| Crystal | Symmetry | Case | Theory | Result |
|---|---|---|---|---|
| Pt$_{2}$MnSr$_{2}$ | Immm, orthorhombic | - | DFT-r2SCAN | average Sr Bader charge 1.31 e; average Mn Bader charge 0.39 e; average Pt Bader charge -1.50 e |
| Sc2IrPtAl4 | Amm2 | - | DFT-r2SCAN | average Sc Bader charge 1.61 e; average Ir Bader charge -4.36 e; average Pt Bader charge -3.97 e; average Al Bader charge 1.28 e |
| MnIrBr6 | R-3 | - | HISS | largest on-site spin moment 4.708 μB |
| Sc$_{2}$Ca$_{3}$O$_{6}$ | I4/mmm, tetragonal | in the unit cell of Ca$_{3}$Al$_{2}$O$_{6}$ | r²SCAN+D3(BJ) | calculated lowest direct bandgap 3.518 eV |
| MnBiCa$_{2}$O$_{6}$ | P2$_{1}$/m, monoclinic | - | r²SCAN+U | Bi 6s orbital occupancy per atom 0.9; normalized first moment of the occupied Bi 6s projected density of states about the VBM -9.75 eV; Bi 6p orbital occupancy per atom 1.1; normalized first moment of the occupied Bi 6p projected density of states about the VBM -5.13 eV; Mn 3d orbital occupancy per atom 4.9; normalized first moment of the occupied Mn 3d projected density of states about the VBM -3.60 eV |
| InNi$_{2}$Sc$_{2}$ | P4/mbm, tetragonal | - | DFT-r2SCAN | energy below which phonons contribute half of the electrical resistivity at 77 K 14 meV |
| AsS$_{2}$ | C2/m, monoclinic | - | rev-vdW-DF2 | minimum As–neighbor distance d$_{min}$ 2.269 angstrom |
| Zn$_{3}$HgSe$_{4}$ | I-42m, tetragonal | - | PET-MAD-S 1.6 (machine-learned potential) | elastic tensor component C$_{44}$ 33.96 GPa; ν (Hill average) 0.310; longitudinal wave speed c$_{L}$ in a polycrystal 3.850 km/s; speed of sound (shear waves, polycrystal) 2.020 km/s; θ$_{D}$ from the mean sound velocity 232.2 K |
| MnIr5 | P2/m | (10-1) surface, ending in half a plane of Mn over Ir | DFT-r2SCAN | half the trace of the surface stress tensor (tensile positive) 2.6 N/m |
| AuSO$_{4}$ | Pbca, orthorhombic | - | r²SCAN+rVV10 | electric field gradient V$_{zz}$ at S -4.35 ×10²¹ V/m²; η of the EFG at S 0.65; magnitude of the S quadrupole coupling constant 7.30 MHz; highest ν$_{NQR}$(S) 3.90 MHz |
| cubic GaN(100) on a tetragonal AcOBr(001) substrate | - | - | r²SCAN+rVV10 | work of separation (WoS) 1.69 J/m2; shortest interatomic distance across the interface 2.52 angstrom; potential step due to the interface dipole 1.50 eV |
| Ag$_{9}$Pd$_{3}$Ba | C2/m, monoclinic | - | DFT-r2SCAN | absorption cross section per unit volume of a small sphere in water from 400 to 700 nm 28 μm²/μm³; absorption cross section per unit volume of a small sphere in water from 700 to 1350 nm 5.2 μm²/μm³ |